## Sn4AuCu2 in R-3m
r2SCAN results
L* value: 91
a* (CIELAB colour): -2
CIE b*: 1
C*: 2

## Cu2PdMg3 in P4/mmm
r2SCAN results
L* value: 90
a* (CIELAB colour): -4
CIE b*: 7
C*: 8